{"formula": "Mo₂Ta₂ZrC₅", "sg": "C2/m", "xc": "DFT-PBEsol", "theoretical band gap [eV]": 0.0}
{"formula": "Cr₂GaC (chromium gallium carbide)", "sg": "R3m", "xc": "DFT-r2SCAN", "plasma frequency [eV]": 1.94, "rms Fermi velocity [×10⁵ m/s]": 1.94, "resistivity times mean free path [×10⁻¹⁶ Ω m²]": 27.6, "lowest plasma frequency [eV]": 1.34, "highest plasma frequency [eV]": 2.18, "resistivity times mean free path along best axis [×10⁻¹⁶ Ω m²]": 22.8}
{"formula": "AgMg2InSe4", "sg": "I-42m", "case": "(101) surface, ending in half a plane of Ag over Se, from the bulk band edges", "xc": "DFT-HSE06", "surface ionization energy [eV]": 6.4}
{"formula": "LaAuOS", "sg": "Cmme", "xc": "DFT-PBEsol", "energy of formation [eV/atom]": -2.0}
{"formula": "LiAcNI", "sg": "R3m", "xc": "r2SCAN+rVV10", "hole mass (in the ab plane) [m_e]": 1.2, "hole mass (along c) [m_e]": 2.4}
{"formula": "Fr₂OHCl", "sg": "P2₁/m", "xc": "r2SCAN+rVV10", "distance to the next valence band [eV]": 0.00}
{"formula": "AlFeNi₂", "sg": "Fm3̄m", "xc": "r2SCAN+SOC", "orbital moments (spins along a, Ni) [μB]": 0.032, "orbital moments (spins along a, Fe) [μB]": 0.040}
{"formula": "C₁₆H₃₀Cl₄N₄O₂U", "sg": "P1̄", "xc": "r2SCAN+rVV10", "electrons per atom (filled shells, U 5f)": 2.7, "band centre from the valence band top (filled shells, U 5f) [eV]": -1.61, "electrons per atom (filled shells, C 2p)": 3.0, "band centre from the valence band top (filled shells, C 2p) [eV]": -4.25, "electrons per atom (filled shells, O 2p)": 4.4, "band centre from the valence band top (filled shells, O 2p) [eV]": -2.53}
{"formula": "La3GaSe6", "sg": "Cmc21", "case": "(110) surface", "xc": "r2SCAN+rVV10", "surface ionization energy [eV]": 5.0}
{"formula": "NiAg₂Rb₃F₉", "sg": "P3̄m1", "xc": "r2SCAN+U", "spin polarisation at Fermi level [%]": -100}
{"formula": "ordered Hf₀.₂₅Zr₀.₇₅Mo₂", "sg": "R3m", "xc": "DFT-r2SCAN", "mean Bader basin volume (Hf) [Å³]": 15.2, "mean Bader basin volume (Zr) [Å³]": 14.8, "mean Bader basin volume (Mo) [Å³]": 19.8}
{"formula": "TaAgK₂S₄(010) surface", "sg": "Fddd", "case": "terminated by 2 S, with K₂AgTa beneath", "xc": "r2SCAN+rVV10", "theoretical gap at face [eV]": 2.21}
{"formula": "SrHo2S4", "sg": "Pnma", "case": "at 600 K", "xc": "DFT-r2SCAN", "lattice thermal conductivity within one 100 nm grain (a) [W/(m K)]": 0.68, "lattice thermal conductivity within one 100 nm grain (b) [W/(m K)]": 1.6, "lattice thermal conductivity within one 100 nm grain (c) [W/(m K)]": 0.88}
{"formula": "Zn₂HgO₃", "sg": "Pc", "xc": "r2SCAN+rVV10", "energy of formation [eV/atom]": -1.2}
{"formula": "Ga-jadeite (GaNaSi₂O₆)", "case": "at 300 K", "xc": "DFT-r2SCAN", "frequency below which heat is carried (50%) [cm-1]": 82, "frequency below which heat is carried (90%) [cm-1]": 287}
{"formula": "PtCoMnTi", "sg": "F4̄3m", "xc": "DFT-r2SCAN", "sizes of spin moments (with spin-orbit coupling, Mn) [μB]": 3.89, "sizes of spin moments (with spin-orbit coupling, Co) [μB]": 1.72, "sizes of spin moments (with spin-orbit coupling, Pt) [μB]": 0.38, "net spin moment (with spin-orbit coupling) [μB per formula unit]": 5.92}
{"formula": "TiNa₂I₆", "sg": "P2₁/c", "xc": "DFT-r2SCAN", "rms displacement along one axis (Na, 0 K) [pm]": 9.1, "rms displacement along one axis (Na, 300 K) [pm]": 23.4, "rms displacement along one axis (Ti, 0 K) [pm]": 5.3, "rms displacement along one axis (Ti, 300 K) [pm]": 14.5, "rms displacement along one axis (I, 0 K) [pm]": 4.9, "rms displacement along one axis (I, 300 K) [pm]": 15.9}
{"formula": "FeNdSi", "sg": "P4/nmm", "xc": "DFT-r2SCAN", "shear modulus [GPa]": 39.0, "Young's modulus [GPa]": 100, "Poisson ratio": 0.29, "density [g/cm³]": 6.42, "hydrostatic bulk modulus [GPa]": 78.1, "universal anisotropy index": 0.77}
{"formula": "Ti2Ru3P2", "sg": "R3m", "xc": "mTASK", "theoretical smallest direct gap [eV]": 1.288}
{"formula": "SrBi2O4", "sg": "C2/m", "case": "O vacancy, site 4i at 0.33 0 0.58", "xc": "DD-RSH-CAM", "zero phonon line (hole capture at charge +1) [eV]": 2.78, "relaxation energy (hole capture at charge +1) [eV]": 1.93, "mean phonon energy (hole capture at charge +1) [meV]": 29, "lower bound on the Huang Rhys factor (hole capture at charge +1)": 66.6, "classical barrier to nonradiative capture (hole capture at charge +1) [eV]": 0.10, "emission peak if radiative (hole capture at charge +1) [eV]": 0.86}
{"formula": "Hf6Rh5Zn", "sg": "Immm", "xc": "DFT-r2SCAN", "energy of formation [eV/atom]": -0.8}
{"formula": "TlAsSe2", "sg": "P21/c", "xc": "HSE06+D3", "lattice constant a [Å]": 6.155, "lattice constant b [Å]": 23.229, "lattice constant c [Å]": 12.190, "cell angle β [degrees]": 107.98}
{"formula": "Pd₇Mg₁₂Sr₂", "sg": "P6̄", "xc": "DFT-r2SCAN", "states at the Fermi level [per eV per atom]": 0.32}
{"formula": "In₄RhY", "sg": "Cmcm", "xc": "DFT-r2SCAN", "field gradient Vzz (Y) [×10²¹ V/m²]": 6.14, "field gradient's asymmetry (Y)": 0.21, "field gradient Vzz (Rh) [×10²¹ V/m²]": 3.60, "field gradient's asymmetry (Rh)": 0.02}